Calculated properties

At the r2SCAN meta-GGA level, Bi6WO12 (R-3) shows a bulk modulus K of 67 GPa.

At the r2SCAN meta-GGA level, Li2SnN2 (P-3m1) shows a bulk modulus K of 127 GPa.

At the r2SCAN meta-GGA level, Ca2RhZn (P21/m) shows a bulk modulus K of 44 GPa.

At the r2SCAN+rVV10 level, ordered Hf0.875Zr0.125O2 (P1) shows a bulk modulus K of 227 GPa.

At the r2SCAN meta-GGA level, RuPt2Al4 (R-3m) shows a bulk modulus K of 180 GPa.

At the r2SCAN+U+rVV10 level, Mn2F7 (P-1) shows a bulk modulus K of 23 GPa.

According to r2SCAN meta-GGA, ZrNb(PO4)3 (R3c) has a bulk modulus K of 94 GPa.

At the PET-OMat-S (machine-learned potential) level, MnRh4CuGa2 (P4/mmm) shows a bulk modulus K of 188 GPa.